First-principles data

1. ZnMgAsO4F (C2/c): PBEsol volume per atom 11.3 Å3/atom
2. HfTi5Pt6 (Cmmm): r2SCAN density of states at the Fermi energy including spin-orbit interaction 0.59 per eV per atom, cohesive energy per atom with spin-orbit coupling (SOC) 5.99 eV/atom
3. SbNO (I212121), -4.5% strain along the [001] axis, no transverse cell relaxation: LDA conduction-band effective mass 0.39 m_e
4. RbYI4 (C2/c): r2SCAN+rVV10 nearest-neighbour Y–I distance 2.95 Å, nearest-neighbour Rb–I distance 3.57 Å
5. La2Ag3In (Cm): PBEsol vL (polycrystal) 3.290 km s⁻¹, vt (polycrystal) 1.491 km s⁻¹, Debye temperature ΘD from the average sound velocity 173.2 K
6. TlCa3Fe2O8 (Pmm2): HSE06 calculated bandgap energy 0.00 eV
7. NaNb3O8 (Ia-3): HSE06, of the electrons alone, at long wavelengths birefringence Δn 0.000, RI 2.366
8. YScInN3 (P3m1), -2% biaxial strain in the (0001) plane: r2SCAN volume per atom 12.5 Å3/atom